{"compound": "KNO3 phase IV", "space_group": "Pnma", "lab value": "refractive index 1.335 (at 589 nm, lower of two listed indices), size of the birefringence 0.172 (niter, single crystal, at 589 nm)", "method": "r2SCAN shifted to the HSE06 gap", "long-wavelength index of refraction": 1.56, "ε∞": 2.44, "index of refraction at 589 nm": 1.58, "birefringence Δn at long wavelengths": 0.160, "Δn at 589 nm": 0.172, "Abbe number Vd": 43}
{"compound": "C26H20N4O18Tb2", "space_group": "P-1", "method": "r2SCAN+rVV10 shifted to the HSE06 gap", "long-wavelength index of refraction": 1.78, "ε∞": 3.18, "index of refraction at 589 nm": 1.83, "birefringence Δn at long wavelengths": 0.367, "Δn at 589 nm": 0.417, "Abbe number Vd": 21}
{"compound": "Tm2CdS4 thiospinel", "method": "r2SCAN shifted to the HSE06 gap", "remark": "4f levels left out", "long-wavelength index of refraction": 2.33, "ε∞": 5.42, "index of refraction at 589 nm": 2.48, "direct optical absorption onset E_onset at 1 μm⁻¹ [eV]": 2.42, "calculated energy difference ΔE (absorption onset minus band gap) [eV]": 0.28, "direct optical absorption onset E_onset at 10 μm⁻¹ [eV]": 3.95}
{"compound": "Ca2PbFeCl8", "space_group": "P2/m", "method": "r2SCAN+U+rVV10 shifted to the HSE06 gap", "long-wavelength index of refraction": 1.83, "ε∞": 3.34, "index of refraction at 589 nm": 1.87, "birefringence Δn at long wavelengths": 0.073, "Δn at 589 nm": 0.082, "Abbe number Vd": 30}
{"compound": "Mn3B7O13Cl", "space_group": "F-43c", "lab value": "Mn3B7O13Cl (chambersite, orthorhombic, Pca21): refractive index 1.737 (at 589 nm)", "method": "r2SCAN+U shifted to the HSE06 gap", "long-wavelength index of refraction": 1.73, "ε∞": 2.98, "index of refraction at 589 nm": 1.74, "Abbe number Vd": 66, "direct optical absorption onset E_onset at 1 μm⁻¹ [eV]": 5.87, "calculated energy difference ΔE (absorption onset minus band gap) [eV]": 0.50}
{"compound": "La5Y3O12", "space_group": "I2_12_12_1", "method": "r2SCAN shifted to the HSE06 gap", "long-wavelength index of refraction": 1.93, "ε∞": 3.72, "index of refraction at 589 nm": 1.96, "birefringence Δn at long wavelengths": 0.004, "Δn at 589 nm": 0.004, "Abbe number Vd": 38}
{"compound": "NaAg3F4", "space_group": "Pmmn", "method": "r2SCAN shifted to the HSE06 gap", "long-wavelength index of refraction": 1.70, "ε∞": 2.90, "index of refraction at 589 nm": 1.76, "birefringence Δn at long wavelengths": 0.043, "Δn at 589 nm": 0.057, "direct optical absorption onset E_onset at 1 μm⁻¹ [eV]": 2.89}
{"compound": "Rb2USi4O12", "space_group": "P-1", "method": "r2SCAN shifted to the HSE06 gap with spin–orbit coupling", "long-wavelength index of refraction": 1.59, "ε∞": 2.54, "index of refraction at 589 nm": 1.61, "birefringence Δn at long wavelengths": 0.056, "Δn at 589 nm": 0.056, "Abbe number Vd": 58}
{"compound": "Mn3In2Cl8", "space_group": "C2/m", "method": "r2SCAN+U+rVV10 shifted to the HSE06 gap", "long-wavelength index of refraction": 1.90, "ε∞": 3.60, "index of refraction at 589 nm": 1.96, "birefringence Δn at long wavelengths": 0.044, "Δn at 589 nm": 0.048, "Abbe number Vd": 21}
{"compound": "NiSnTeO6", "space_group": "P-31c", "method": "r2SCAN+U shifted to the HSE06 gap", "long-wavelength index of refraction": 1.96, "ε∞": 3.82, "index of refraction at 589 nm": 1.99, "birefringence Δn at long wavelengths": 0.070, "Δn at 589 nm": 0.068, "Abbe number Vd": 35}
{"compound": "SrAgF4", "space_group": "C2/m", "method": "r2SCAN shifted to the HSE06 gap", "long-wavelength index of refraction": 1.60, "ε∞": 2.56, "index of refraction at 589 nm": 1.63, "birefringence Δn at long wavelengths": 0.188, "Δn at 589 nm": 0.222, "Abbe number Vd": 20}
{"compound": "NaCuGa2Se4", "space_group": "I-4", "method": "r2SCAN shifted to the HSE06 gap", "long-wavelength index of refraction": 2.53, "ε∞": 6.41, "index of refraction at 589 nm": 2.89, "birefringence Δn at long wavelengths": 0.056, "Δn at 589 nm": 0.162, "direct optical absorption onset E_onset at 1 μm⁻¹ [eV]": 1.93}
{"compound": "ScUF6", "space_group": "Fm-3m", "method": "r2SCAN+U shifted to the HSE06 gap", "long-wavelength index of refraction": 1.49, "ε∞": 2.22, "index of refraction at 589 nm": 1.58, "direct optical absorption onset E_onset at 1 μm⁻¹ [eV]": 2.53, "calculated energy difference ΔE (absorption onset minus band gap) [eV]": 0.02, "direct optical absorption onset E_onset at 10 μm⁻¹ [eV]": 2.57}
{"compound": "KErCl4", "space_group": "C2/c", "method": "r2SCAN+rVV10 shifted to the HSE06 gap", "long-wavelength index of refraction": 1.63, "ε∞": 2.65, "index of refraction at 589 nm": 1.65, "birefringence Δn at long wavelengths": 0.022, "Δn at 589 nm": 0.024, "Abbe number Vd": 43}
{"compound": "PtP2Br8", "space_group": "C2/m", "method": "r2SCAN+rVV10 shifted to the HSE06 gap", "long-wavelength index of refraction": 2.04, "ε∞": 4.16, "index of refraction at 589 nm": 2.15, "birefringence Δn at long wavelengths": 0.210, "Δn at 589 nm": 0.293, "direct optical absorption onset E_onset at 1 μm⁻¹ [eV]": 2.65}
{"compound": "Si2C2H3Cl5", "space_group": "P-1", "method": "r2SCAN+rVV10 shifted to the HSE06 gap", "long-wavelength index of refraction": 1.71, "ε∞": 2.91, "index of refraction at 589 nm": 1.73, "birefringence Δn at long wavelengths": 0.079, "Δn at 589 nm": 0.083, "Abbe number Vd": 50}
{"compound": "In2Te5", "space_group": "I4/m", "method": "r2SCAN+rVV10 shifted to the HSE06 gap", "long-wavelength index of refraction": 3.55, "ε∞": 12.6, "index of refraction at 589 nm": 4.85, "birefringence Δn at long wavelengths": 0.705, "Δn at 589 nm": 1.522, "direct optical absorption onset E_onset at 1 μm⁻¹ [eV]": 1.62}
{"compound": "TcPoF6", "space_group": "C2/m", "method": "r2SCAN+rVV10 shifted to the HSE06 gap", "long-wavelength index of refraction": 1.87, "ε∞": 3.51, "index of refraction at 589 nm": 2.18, "birefringence Δn at long wavelengths": 0.254, "Δn at 589 nm": 0.564, "direct optical absorption onset E_onset at 1 μm⁻¹ [eV]": 2.04}
{"compound": "RbNaPoCl6", "space_group": "P312", "method": "r2SCAN shifted to the HSE06 gap with spin–orbit coupling", "long-wavelength index of refraction": 1.86, "ε∞": 3.46, "index of refraction at 589 nm": 1.96, "birefringence Δn at long wavelengths": 0.005, "Δn at 589 nm": 0.008, "Abbe number Vd": 9.1}
{"compound": "FeSnF6·6H2O", "space_group": "R-3", "method": "r2SCAN+U+rVV10 shifted to the HSE06 gap", "long-wavelength index of refraction": 1.42, "ε∞": 2.03, "index of refraction at 589 nm": 1.43, "birefringence Δn at long wavelengths": 0.030, "Δn at 589 nm": 0.031, "direct optical absorption onset E_onset at 1 μm⁻¹ [eV]": 5.81}
{"compound": "Sr2TaO3N", "space_group": "Cmcm", "method": "r2SCAN shifted to the HSE06 gap", "long-wavelength index of refraction": 2.20, "ε∞": 4.85, "index of refraction at 589 nm": 2.38, "birefringence Δn at long wavelengths": 0.263, "Δn at 589 nm": 0.608, "direct optical absorption onset E_onset at 1 μm⁻¹ [eV]": 2.01}
{"compound": "Ba6Bi2Te3O18", "space_group": "Immm", "method": "r2SCAN shifted to the HSE06 gap with spin–orbit coupling", "long-wavelength index of refraction": 2.09, "ε∞": 4.38, "index of refraction at 589 nm": 2.18, "birefringence Δn at long wavelengths": 0.008, "Δn at 589 nm": 0.014, "Abbe number Vd": 17}
{"compound": "CsKMgBr4", "space_group": "P2_1/m", "method": "r2SCAN+rVV10 shifted to the HSE06 gap", "long-wavelength index of refraction": 1.67, "ε∞": 2.79, "index of refraction at 589 nm": 1.70, "birefringence Δn at long wavelengths": 0.014, "Δn at 589 nm": 0.015, "Abbe number Vd": 38}
{"compound": "NaSn(HPO4)F", "space_group": "Pnma", "method": "r2SCAN+rVV10 shifted to the HSE06 gap", "long-wavelength index of refraction": 1.73, "ε∞": 2.99, "index of refraction at 589 nm": 1.76, "birefringence Δn at long wavelengths": 0.069, "Δn at 589 nm": 0.078, "Abbe number Vd": 31}